First-principles data

- spinel CdIn2O4 in Fd-3m, -0.5% uniaxial strain along [001]: PBE0 (remark: without LO-TO splitting) top zone-centre optical mode 613 cm-1